DFT results

Within r²SCAN+U, CuO [C2/c] is found to have a lead of the best altermagnetic order over the best other of -6.4 meV per magnetic atom.